When double perovskite LiLa2OsO6 is calculated with r2SCAN, the total magnetization per formula unit is 0.00 μ_B.
When monoclinic InSn4Bi (C2/m, No. 12) is calculated with r2SCAN+rVV10, the magnetic moment is 0.00 μB per formula unit.
When tetragonal K2ICl (P4/mmm, No. 123) is calculated with r2SCAN, the magnetic moment per formula unit is 0.00 μB.
When hexagonal KTa3Si6N12 (P-62m, No. 189) is calculated with r2SCAN, the total magnetic moment is 0.00 μB per formula unit.
When monoclinic Co2NiCu (C2/m, No. 12) is calculated with PBEsol (remark: another spin order may be lower), the total magnetic moment is 3.93 μB per formula unit.
We ran r2SCANh on Na2Ti2Sb2O (I4/mmm) (remark: in its own antiferromagnetic order) and found that its magnetic moment per formula unit is 0.00 μB.
When rhombohedral Rb3Cd7TlIn3Sb13 (R3m, No. 160) is calculated with r2SCAN+rVV10, the magnetic moment is 0.00 μB per formula unit.
We ran HSE06+D3 on MgTeO3 (R-3) and found that its net magnetic moment is 0.00 μB per formula unit.
When PbZrCl2 (P-3m1) is calculated with r2SCAN+rVV10, the total magnetization per formula unit is 0.00 μ_B.
We ran r2SCAN on tetragonal Y2Si (I4/mcm, No. 140) and found that its net magnetic moment is 2.0 μB per formula unit.
When tetragonal KCu4Br5 (I-4, No. 82) is calculated with HSE06, the magnetic moment per formula unit is 0.00 μB.
We ran r2SCAN on Hf(CN2)2 (Pbcn) and found that its total magnetic moment per formula unit is 0.00 μB.